DFT results

## trigonal C1 N1 P1 Ti3 (space group No. 164)
r²SCAN results
Ti–N nearest-neighbor distance: 2.10 Å
Ti–C nearest-neighbor distance: 2.12 Å
Ti–P nearest-neighbor distance: 2.49 Å

## CaCuZnSn2 (space group I-4m2)
r²SCAN results
Cu–Sn nearest-neighbor distance: 2.65 Å
Zn–Sn nearest-neighbor distance: 2.65 Å
Ca–Sn nearest-neighbor distance: 3.41 Å